Calculated properties

At the PBEsol level, TaNbC (space group Pnma) shows a crystallographic density Dx of 11.58 g/cm³, a formation energy with respect to competing phases of -13 meV/atom and a N(EF) of 0.22 per eV per atom.
At the r²SCAN level, CsLuW2O8 (space group P2/c) shows a root-mean-square displacement of Cs along one axis at 298 K of 0.136 Å, a root-mean-square displacement of Lu along one axis at 298 K of 0.076 Å, a root-mean-square displacement of W along one axis at 298 K of 0.075 Å and a root-mean-square displacement of O along one axis at 298 K of 0.098 Å.
At the r²SCAN+rVV10 level, Cs3Y3PuS8 (space group R-3m) shows a me* of 10.00 m₀.
At the r²SCAN level, ErFe4Al8 (space group I4/mmm) shows a net moment of the non-4f electrons of 6.97 μB per formula unit, a magnetization excluding 4f moments of 0.43 T and a percentage spin polarisation at EF without 4f moments of -45.
According to r²SCAN, Y3Sc2Ag3 (space group Immm) has a spectral reflectance R(λ) at 450 nm of 46 %, a spectral reflectance R(λ) at 550 nm of 49 %, a spectral reflectance R(λ) at 633 nm of 55 % and a spectral reflectance R(λ) at 650 nm of 54 %.
According to r²SCAN, Mg2Si (space group Fm-3m) has a length of lattice vector a of 6.328 Å, a crystallographic density Dx of 2.011 g/cm³, a mean distance to the closest neighbouring atom of 2.740 Å, a shortest bond length from Si to its first coordination sphere of 2.740 Å and a distance from Si to its farthest first-shell neighbor of 2.740 Å. In the lab, it shows a = 6.391 Å (anti-fluorite) and a density of 2 g/cm³ (293 K, approximate value).
According to r²SCAN, MoCrCo2 (space group P4/mmm) has an interband contribution to ε2 at 3 eV of 28 and an interband contribution to ε2 at 5 eV of 7.9.
At the r²SCAN level, CaMgSnO4 (space group Imma) (at 600 K) shows a κL ∥ a (within one 100 nm grain) of 2.7 W/(m K), a b-axis κph within one 100 nm crystallite of 4.3 W/(m K) and a κL along c in a single 100 nm grain of 2.8 W/(m K).
According to r²SCAN+rVV10, the AlF3(01-12) (R-3c)/NbN(100) (Fm-3m) interface (remark: this method missed its lab check) has an out-of-plane ε∞ of the film of 1.98.
According to r²SCAN+rVV10, NbMoMn3P5 (space group P21/m) (remark: the magnetic order is undecided) has a net magnetization of 0.0 Bohr magnetons per atom.
According to r²SCAN, Ca2Cu3AgSb4 (space group P-4m2) has a real part of the dielectric constant at a wavelength of 633 nm of 14 and a dielectric loss factor ε″ at 633 nm wavelength of 11.
According to r²SCAN, Ru in an interstitial position (Ru_i) in a-InGaZnO4 (mean over sites, Fermi level at the valence band's top, against hcp Ru) (remark: the same calculation in HSE06 failed its lab check; a learned potential made the glass; only 3 of 6 sites gave a value) has a defect formation energy E_f in the 0 charge state of 3.81 eV.